Simulation summary

Crystal	Space group	System	measured	Functional	Remark	Result
Ca₄PtAu₃	Pmm2	-	-	r2SCAN	-	volume-normalised absorption cross-section of a small spherical particle in water over 400–700 nm 24 μm²/μm³; volume-normalised absorption cross-section of a small spherical particle in water over 700–1350 nm 10 μm²/μm³
Li4CeCu3F12	Im-3	-	-	r²SCAN+U	-	formation energy from the elements -2.8 eV/atom
bismuth pyrotitanate	P3₁	-	Bi2Ti2O7 (Fd-3m): static permittivity = 104	r²SCANh	-	static k value 99
YMn4Am3O12	Pm	-	-	r²SCAN+U	-	number of electrons in occupied 4d states per Y atom 1.1; Y 4d-band center vs. E_F (occupied states) -4.62 eV; number of electrons in occupied 3d states per Mn atom 4.9; Mn 3d-band center vs. E_F (occupied states) -4.57 eV; number of electrons in occupied 6d states per Am atom 1.2; Am 6d-band center vs. E_F (occupied states) -4.81 eV
Rb4Cd2PbGe	Amm2	-	-	r2SCAN	-	splitting of the top two valence bands 0.46 eV
CaRhTeO₆	P3̄1c	-	-	r2SCAN	-	principal component of the electric field gradient at the calcium site -1.56 ×10²¹ V/m²; EFG asymmetry (Ca) 0.82; abs(C_Q) for Ca 1.53 MHz; Ca NQR frequency ν_NQR (highest line) 0.305 MHz; principal component of the electric field gradient at the rhodium site -17.8 ×10²¹ V/m²; EFG asymmetry (Rh) 0.08
CePaVO₆	P3̄1c	-	-	r2SCAN	-	net magnetization 0.2 Bohr magnetons per atom
YAgSb2	P4/nmm	-	-	the Boltzmann equation for a metal (on r²SCAN's electron-phonon coupling, with PBEsol's spin-orbit correction)	-	electron MFP at room temperature (r²SCAN, incl. SOC correction if any) 9.8 nm; phonon-limited electrical resistivity at room temperature (r2SCAN, including any spin-orbit correction) 28.79 μΩ·cm; ρ(300 K) for 8 nm × 8 nm wire (r2SCAN, SOC-corrected where applicable) 47.9 μΩ·cm; Drude momentum relaxation time of electrons at room temperature in r2SCAN, with any spin-orbit coupling correction included 10.6 fs; ratio of the largest to the smallest principal resistivity 6.32; ρ_ph(300 K) along the most conductive axis 20.71 μΩ·cm
Pd₅AgZn₆	Cmmm	-	-	r2SCAN	-	unscreened Drude ħω_p 7.27 eV; lowest bare plasma energy over all polarisations 6.23 eV; LSPR quality factor −ε′/ε″ (λ = 633 nm) 1.1; solar absorptivity of the opaque material 30 %; T_vis of a 10 nm film 44 %; hyperbolic spectral bandwidth Δ(ħω) 0.00 eV
Ca₂NiCu₃Ga₄	P4̄m2	-	-	r2SCAN	-	hyperbolic spectral bandwidth Δ(ħω) 0.00 eV; average interband dielectric loss factor ε″ over the 800–2500 nm band 42
V₂Ni	Fmmm	-	-	r2SCAN	-	reflectance dip wavelength 460 nm; reflectivity at the bottom of the spectral dip 53 %
HoErNCl₃	C2/m	-	-	r²SCAN+rVV10	4f levels left out	E_hull 1 meV atom⁻¹; D_calc 5.81 g/cm^3
GdHfW₃(N₂)(N₃)₂₃	P1	-	-	HSE06	-	calculated smallest direct gap 1.59 eV
Zn₂HfTiN₄	Cc	(201) slab	-	PBEsol	-	surface energy per unit area 1.3 J/m^2
CdZn₄Se₄Te	Imm2	under 1 GPa	-	r2SCAN	-	calculated direct band gap 1.265 eV
Co₂NiAl₃	P4/mmm	-	-	r2SCAN	-	abs(C_Q) for Ni 1.57 MHz; Ni NQR frequency ν_NQR (highest line) 0.797 MHz
In0.625Al0.375As/In0.375Al0.625As0.6875Sb0.3125 on InP(001)	-	-	-	HSE06 + SOC	-	conduction-band offset (In₀.₃₇₅Al₀.₆₂₅As₀.₆₈₇₅Sb₀.₃₁₂₅ minus In₀.₆₂₅Al₀.₃₇₅As) 0.451 eV; valence-band offset (In₀.₆₂₅Al₀.₃₇₅As minus In₀.₃₇₅Al₀.₆₂₅As₀.₆₈₇₅Sb₀.₃₁₂₅) -0.269 eV; calculated band gap of In₀.₆₂₅Al₀.₃₇₅As 1.149 eV; calculated band gap of In₀.₃₇₅Al₀.₆₂₅As₀.₆₈₇₅Sb₀.₃₁₂₅ 1.331 eV
Sc₃Au₅	P4/mmm	(110) slab	-	r2SCAN	-	surface energy per unit area 1.2 J/m^2
Ba₂CuGa₂	C2/m	-	-	r2SCAN	-	CIELAB lightness L* 74; color coordinate a* -3; CIELAB yellow-blue coordinate b* 1; CIELAB chroma C* 3
β-Dy₂B₄O₉	-	-	-	r2SCAN	-	Fröhlich coupling constant α for electrons 6.54; average ħω_LO 70 meV
SrMnF6	R-3m	-	-	PBEsol+SOC	-	net magnetization 0.4 Bohr magnetons per atom
strontium zirconate	Cmcm	negative charge carriers (e⁻)	-	r²SCAN + SOC	-	max. power factor/τ (T = 300 K) 9.7 ×10¹⁰ W/(m K² s); max. power factor/τ (T = 600 K) 33 ×10¹⁰ W/(m K² s); max. power factor/τ (T = 900 K) 63 ×10¹⁰ W/(m K² s)
Mo2Rh5Ir	Amm2	-	-	r2SCAN	-	CIELAB lightness L* 86; color coordinate a* 1; CIELAB yellow-blue coordinate b* -3; CIELAB chroma C* 3
wolframite-type ScTaO4	P2/c	-	-	HSE06	-	calculated smallest direct gap 5.81 eV
PdPtSe₂	P4₂/m	temperature: 300, grain: 50	-	r2SCAN	without scattering by electrons	lattice thermal conductivity along the most conductive direction at room temperature (BTE, r2SCAN) 11.77 W/(m·K); κ_L (avg., isotopically pure, 300 K, r2SCAN-BTE) 11.57 W/(m·K); r2SCAN-BTE κ_l ∥ a at room temperature 11.77 W/(m·K); component of the lattice thermal conductivity tensor along b at room temperature (DFT-r2SCAN, BTE) 11.77 W/(m·K); κ_L along c at room temperature (r2SCAN-BTE) 10.59 W/(m·K)
HgB₃H₂	Fmmm	-	-	HSE06 with spin-orbit coupling	-	calculated bandgap 0.0 eV
TiBrCl₂	Amm2	-	-	r²SCAN+U+rVV10	-	largest sphere-integrated spin magnetic moment 0.75 μ_B; mean spin-splitting energy over the uppermost 1 eV of the occupied bands 0.009 eV; average spin splitting in the lowest 1 eV of unoccupied states 0.006 eV; ΔE (lowest non-altermagnetic order minus lowest altermagnetic order) -0.2 meV per magnetic atom
MgNiAgIn	F4̄3m	-	-	r2SCAN	-	λ 0.317; 300 K electron mean free path 13.94 nm
BaMgAu	P-62m	(10-10) surface, 7.0 Å film	-	HSE06	-	calculated bandgap 0.0 eV
Hf2TaMoSi2	Pmc21	Nb substituting for Ta, 1 in 4	-	MS-B86bl	doubtful: it includes the strain energy of another functional's geometry	ΔE_sub -0.1 eV
Sr2IrRuFe2Pb4	C222	-	-	HSE06	doubtful	formation energy from the elements 0.0 eV/atom
fluorite calcium fluoride	-	F vacancy adjacent to a Na dopant on a Ca site (V(F)–Na(Ca))	-	HSE06	-	E_b for Fermi level at the host's own trapped hole's level (positive means attraction) -0.06 eV; E_b for Fermi level in the middle of the gap (positive means attraction) 0.70 eV; E_b for Fermi level at the conduction band minimum (positive means attraction) -0.66 eV; E_b for neutral pair from neutral constituents (positive means attraction) 7.16 eV